DFT results

SrMg2As2 [P-3m1], substitutional aluminum impurity at the magnesium site; DD-RSH-CAM (remark: further charges may be stable); (+1/0) defect level above the top of the valence band: 2.11 eV; (+1/0) defect level below the bottom of the conduction band: 0.03 eV